First-principles data

compound; space group; theory; phonon frequency ω of the strongest Raman-active mode with ω > 50 cm⁻¹ [1/cm]; absolute Raman efficiency of the dominant line at wavenumbers greater than 50 cm⁻¹ [10⁻⁹ per cm and steradian]; total Raman efficiency S_tot for shifts above 50 cm⁻¹ without LO lines [10⁻⁹ per cm and steradian]; contribution of the strongest Raman mode to the total peak area above 50 cm⁻¹ (without longitudinal optical modes) [%]; frequency of the highest optical mode at q = 0 neglecting LO–TO splitting [1/cm]
magnesium chromate(VI) (MgCrO₄); Cmcm; DFT-r2SCAN; 985; 316.7; 1203.7; 26; 1015